Task: estimate the r2SCAN result for AcPd2Ge2 (space group I4/mmm).
Answer: unit cell volume (10 atoms) 205.2 Å³

Q: What does r²SCAN+U give for LaV3O6 (space group C2/m)?
A: The unit cell volume is 258.0 Å³, the number of atoms in the cell is 20 and the volume per atom is 12.90 Å³.

Task: estimate the PBEsol result for half-Heusler HfPdSn (space group F-43m).
Answer: unit cell volume (Z = 4) 249.0 Å³

Task: estimate the SevenNet-l3i5 (machine-learned potential) result for ThPt2Si2 (space group P4/nmm).
Answer: unit cell volume 181.3 Å³, number of formula units Z 2 and volume per atom 18.13 Å³